Computed values

* RbLiZnS₂ [C2/c]: PET-MAD-S 1.6 (machine-learned potential) unit cell volume 447.8 Å³, number of formula units Z 4, volume per atom 22.39 Å³
* PrIr₃B₂ [P6/mmm]: DFT (r2SCAN) unit cell volume 82.74 Å³, number of formula units Z 1, volume per atom 13.79 Å³